Calculated properties

r2SCAN run on SrScSi4N7 (P63mc) (remark: signs depend on the cell's orientation) finished: ions' part of the Pockels coefficient (r33) = 0.50 pm/V, ions' part of the Pockels coefficient (r13) = -0.13 pm/V, ions' part of the Pockels coefficient (r51) = 0.01 pm/V